Calculated properties

Crystal; Space group; Method; Result
monoclinic Na2ZrGeO5; P21/c; r2SCAN shifted to the HSE06 gap; "onset of direct absorption at 1 per μm 5.91 eV; theoretical onset above band gap 0.69 eV; onset of direct absorption at 10 per μm 6.01 eV; direct absorption at 589 nm 0.00 per μm; efficiency of an ideal solar cell 0.5 μm thick by direct absorption 0.0 %"
tetragonal Sr3AlHO4; I4/mcm; r²SCAN; "hole Frohlich coupling 6.07; mean longitudinal polar phonon 55 meV"